First-principles data

CsIn2PuI6 (P1) / r²SCAN+rVV10 shifted to the HSE06 gap / calculated absorption onset relative to the band gap: 0.22 eV / threshold energy for direct absorption of 10 per micrometer: 3.97 eV / α_dir(589 nm): 1.4 per μm / theoretical maximum power conversion efficiency of a 0.5 μm thick solar cell from direct absorption: 16.4 %